Formula	Symmetry	Functional	Result
orthorhombic potassium phosphide (KP5)	Pmc21	r2SCAN+SOC	energy separation of the spin-split valence bands 0.00 meV; spin-orbit-induced spin splitting in the conduction band 0.00 meV
trigonal calcium tantalum niobium oxide (Ca4TaNbO9)	P3c1	DD-r2SCANH	calculated direct gap E_g,dir 6.886 eV
tetragonal Pt2ZnGa intermetallic	P4/mmm	r2SCAN+rVV10, with independent particles	thin-film extinction coefficient (k) at λ = 193 nm 1.95; index of refraction of the film at 193 nm 2.13; layer thickness d (OD = 3, λ = 193 nm) 54 nm
ZrTa2Ga4	I4/mmm	DFT (r2SCAN)	C11 252 GPa; C12 123 GPa; C13 82.2 GPa; C33 290 GPa; C44 77.1 GPa; C66 146 GPa